Calculated properties

According to r2SCAN+SOC, tetragonal CoMo4P [I422, tetragonal] (using the Ta4CoP cell parameters) has a calculated band gap of 0.0 eV.
At the r2SCAN+rVV10 level, cubic PaCsSe3 [Pm-3m, cubic] shows a mean electron effective mass of 5.60 electron masses.
According to r2SCAN+rVV10 with HSE06 band edges, the SrCN2 (01-12)/CuInSe2 (110) heterointerface has a valence offset (film less substrate) of -1.75 eV and a conduction offset (film less substrate) of 1.91 eV.
At the r²SCAN level, monoclinic AuY3Ge3 [C2/m, monoclinic] shows a mean Bader charge (Y) of 1.60 e, a mean Bader charge (Au) of -1.23 e and a mean Bader charge (Ge) of -1.19 e.
According to r²SCAN, hexagonal NdK3Si2O7 [P6_3/mcm, hexagonal] has a field gradient Vzz (Si) of 2.55 ×10²¹ V/m² and a field gradient's asymmetry (Si) of 0.07.
According to HSE06 + SOC, holes in MgInGaTe4 [I-4] has a highest power factor over relaxation time (300 K) of 6.5 ×10¹⁰ W/(m K² s), a highest power factor over relaxation time (600 K) of 19 ×10¹⁰ W/(m K² s) and a highest power factor over relaxation time (900 K) of 35 ×10¹⁰ W/(m K² s).
According to r2SCAN+rVV10, a-Se67Ga24Sb9 has a density of 4.787 g/cm³, a mean bond length of 2.473 Å and a formation energy of -0.375 eV/atom.
At the r²SCAN level, orthorhombic Zn2SrO3 [Immm, orthorhombic] (temperature: 300 K) shows a lattice thermal conductivity (a) of 4.5 W/(m K), a lattice thermal conductivity (b) of 5.1 W/(m K) and a lattice thermal conductivity (c) of 4.2 W/(m K).
At the r2SCAN+rVV10 shifted to the HSE06 gap level, triclinic MnAu2(CN)8·8H2O [P-1, triclinic] shows a refractive index at long wavelengths of 1.60, an electronic permittivity of 2.58, a refractive index at 589 nm of 1.63, a birefringence at long wavelengths of 0.210, a birefringence at 589 nm of 0.228 and a Abbe number of 37.
According to HSE, monoclinic PtHg2K3O6 [C2/m, monoclinic] has a calculated gap of one spin of 2.63 eV.
At the r²SCAN level, the tetragonal Pt3Mg4H5 (101) surface [I4mm, tetragonal] shows a surface energy of 0.8 J/m².
At the r²SCAN level, Pd6Zn5Sb [Cmmm] shows a unscreened plasma energy of free electrons of 5.28 eV, a least unscreened plasma energy over polarisations of 4.84 eV, a lowest plasmon of 11.95 eV, a plasmonic quality −ε1/ε2 at 633 nm of 0.79, a sunlight absorbed by an opaque piece of 34 % and a daylight through a 10 nm film of 42 %.
At the r²SCAN level, orthorhombic SnZnAs2 [Pmm2, orthorhombic] shows an energy relative to the I-42d order of 3.094 meV/atom.
According to r2SCAN+U, monoclinic RbVF4·2H2O [C2/c, monoclinic] has a rms displacement along one axis at 0 K (Rb) of 0.058 Å, a rms displacement along one axis at 0 K (V) of 0.046 Å, a rms displacement along one axis at 0 K (O) of 0.071 Å, a rms displacement along one axis at 0 K (H) of 0.131 Å and a rms displacement along one axis at 0 K (F) of 0.072 Å.
At the r2SCAN with HSE06 band edges level, substitutional carbon on the phosphorus site in skutterudite Fe4CeP12 (in the growth limit that most favours this defect) (remark: further charges may be stable) shows a formation energy with Fermi level at valence band top (charge -1) of 3.76 eV.
At the r2SCAN+rVV10 level, the TiSi2 (001) [Fddd]/ZrAl3 (001) interface shows a work of separation of 3.03 J/m², a shortest distance across of 2.59 Å and a contact potential of -0.46 eV.